Calculated properties

* Pb2CdSTe2 [P-3m1]: LDA mean atomic volume 27.6 Å3/atom
* LiAuGa2 [No. 225]: r2SCAN magnetization M 0.00 μ_B/atom
* GeSiC2 [No. 160], +3% biaxial strain in the (0001) plane, other dimensions held: optB88-vdW E_strain 29.00 meV/atom, mean in-plane stress (negative in compression) 12.10 GPa
* RuWMo2 [No. 225]: PBE mean atomic volume 15.5 Å3/atom
* ZrCl2F [Cmcm]: r2SCAN+D4 magnetization M 0.00 μ_B/atom
* HgGaF4 [No. 10]: r2SCAN magnetization M 0.00 μ_B/atom
* Cs2Au2Cd [Immm]: r2SCAN, from the Fermi surface average Drude plasma frequency 3.98 eV
* BiCr3Se6 [No. 12]: r2SCAN+rVV10 enthalpy of formation -0.70 eV atom⁻¹
* K2Ta2WO9 [No. 156]: an optimally tuned hybrid (PBE-based, with a spin-orbit correction) min. direct gap minus Eg (optimally tuned hybrid DFT) 0.26 eV
* Ti2TaNbC4 [No. 123]: r2SCAN (remark: without LO-TO splitting) top zone-centre optical mode 679 cm-1
* Hf2NbCo3 [No. 164]: r2SCAN D_calc 11.24 g/cc, cohesive energy 5.85 eV atom⁻¹, N(EF) 0.566 per eV per atom
* B1 magnesium oxide, share: 39.0: HSE06's form, relaxed hybrid-functional self-trapping energy of a hole at the hybrid-relaxed geometry 0.12 eV, small hole polaron level depth from a relaxed hybrid-DFT calculation 1.36 eV